According to r2SCAN+rVV10 with HSE06 band edges, Te on the Sn site (Te(Sn)) in Ba5SnTe6 (C2/m) (remark: further charges may be stable) has a number of unpaired electrons (q = +2) of 0.00, a number of unpaired electrons (q = 0) of 0.00, a number of unpaired electrons (q = -1) of 1 and a number of unpaired electrons (q = -2) of 0.00.